Simulation summary

| Formula | Space group | Method | Result |
|---|---|---|---|
| Hg2SSeTe2Zn2 | P1 | SevenNet-l3i5+D3(BJ) (machine-learned potential) | unit cell volume 440.7 Å³; number of formula units Z 2; volume per atom 27.54 Å³ |
| SiTe2 (silicon ditelluride) | Ibam | r2SCAN+D3(BJ) | cell volume V 416.5 Å³; number of atoms in the cell 12; volume per atom 34.71 Å³ |
| In9Ir4La11 | Cmmm | DFT (r2SCAN) | conventional cell volume (Z = 2) 1340 Å³ |
| InSb | Cmc21 | PET-MAD-S 1.6 (machine-learned potential) | volume of the unit cell 279.6 Å³; number of atoms in the cell 8; volume per atom 34.95 Å³ |
| AgBiP2S6 | P2_1 | r2SCAN+rVV10 | cell volume V 433.8 Å³; number of atoms in the cell 20 |
| Ni3Fe | Pmmn | EAM (force field) | unit cell volume 84.36 Å³; number of formula units Z 2 |
| CaMgPd6 | P4/mmm | DFT-LDA | cell volume V 122.2 Å³; number of formula units Z 1 |
| Ag3O4PdY | C2/c | DFT (r2SCAN) | volume of the conventional unit cell 496.8 Å³; number of formula units Z 4; volume per atom 13.80 Å³ |
| cotunnite-type barium hydride | - | DFT (PBE) | conventional cell volume (12 atoms) 222.4 Å³; volume per atom 18.54 Å³ |
| In2Mg2Sr | I4/mmm | optB86b-vdW | unit cell volume 281.5 Å³; number of atoms in the cell 10 |
| Ti2Cu | Fd-3m | EAM (force field) | unit cell volume (96 atoms) 1525 Å³; volume per atom 15.89 Å³ |
| LiN4SbTa2 | I-4m2 | DFT (PBEsol) | volume of the unit cell 174.0 Å³; number of atoms in the cell 16 |
| KMoS | P63/m | DFT (r2SCAN) | unit cell volume 641.3 Å³; number of atoms in the cell 18; volume per atom 35.63 Å³ |
| TaWNi6 | P-6m2 | EAM (force field) | conventional cell volume 94.35 Å³; number of atoms in the cell 8 |
| ZrN (zirconium nitride) | R-3m | DFT (r2SCAN) | cell volume V (hexagonal axes, Z = 9) 217.3 Å³; volume per atom 12.07 Å³ |
| cubic CaO3V | - | MACE-MPA-0 (machine-learned potential) | unit cell volume (Z = 1) 57.44 Å³ |
| D019 SnTi3 | - | DFT (PBEsol) | cell volume V 138.5 Å³; number of formula units Z 2; volume per atom 17.31 Å³ |
| SbO2 | Pna21 | vdW-DF-cx | cell volume (24 atoms) 313.2 Å³; volume per atom 13.05 Å³ |
| Na8Sn3 | R-3m | DFT (r2SCAN) | unit-cell volume (hexagonal axes) 902.2 Å³; number of atoms in the cell 33 |
| GaNbRu3Ti | Amm2 | HISS | unit cell volume 171.5 Å³; number of formula units Z 2 |
| Mg2Cd3Te5 | Imm2 | MACE-MPA-0 (machine-learned potential) | conventional cell volume 718.8 Å³; number of atoms in the cell 20 |
| CaMgPH | R-3m | DFT (r2SCAN) | cell volume (hexagonal axes) 445.0 Å³; number of formula units Z 6; volume per atom 18.54 Å³ |
| Ba2Cu3LaO6 | P4/mmm | DFT (PBEsol) | unit cell volume 181.1 Å³; number of atoms in the cell 12 |
| CsTe2 | C2 | r2SCAN+rVV10 | cell volume V 569.0 Å³; number of formula units Z 4 |
| NaZnSb (sodium zinc antimonide) | P6_3/mmc | PET-MAD-S 1.6 (machine-learned potential) | unit-cell volume 155.1 Å³; number of atoms in the cell 6 |
| LaPd4Zn | Cmmm | GAM | cell volume (12 atoms) 232.5 Å³; volume per atom 19.37 Å³ |
| Ti5WZn2 | I4/mmm | vdW-DF3-opt1 | unit cell volume (Z = 2) 248.0 Å³; volume per atom 15.50 Å³ |
| Zr3Ti2NbN6 | C2/m | DFT (r2SCAN) | volume of the conventional unit cell (Z = 2) 265.6 Å³ |
| ε-Al8Fe5 | - | DFT (r2SCAN) | volume of the unit cell 681.7 Å³; number of formula units Z 4 |
| BGeMnO5 | P2_1/c | r2SCAN+U | volume of the unit cell (32 atoms) 293.8 Å³; volume per atom 9.180 Å³ |
| Ce3O8Pu | R-3m | r2SCAN+U | unit cell volume (hexagonal axes) 480.6 Å³; number of formula units Z 3 |
| BaGe3Ir | P4/nmm | DFT (r2SCAN) | unit-cell volume (Z = 2) 215.0 Å³ |